1. TiPt3TeSe7 (Cm): r²SCAN+rVV10 unit-cell volume (Z = 2) 548.3 Å³
2. RuInCu2O6 (C2/c): r²SCAN+U volume of the conventional unit cell 475.2 Å³, number of formula units Z 4
3. GaInCu2O4 (P2/m): DFT-PBEsol unit cell volume 98.24 Å³, number of atoms in the cell 8, volume per atom 12.28 Å³
4. InZrY (P63/mmc): PET-OMat-S (machine-learned potential) unit cell volume 152.5 Å³, number of formula units Z 2
5. W3BC3 (Imm2): DFT-r2SCAN cell volume (14 atoms) 141.3 Å³
6. LiScNiGe (F-43m): WC cell volume V (16 atoms) 216.7 Å³
7. BeBa3N2O (P4/mmm): mBEEF cell volume 145.3 Å³, number of atoms in the cell 7, volume per atom 20.75 Å³
8. Zn4BeS2Se3 (R3m): SG4 unit cell volume (hexagonal axes) 601.5 Å³, number of formula units Z 3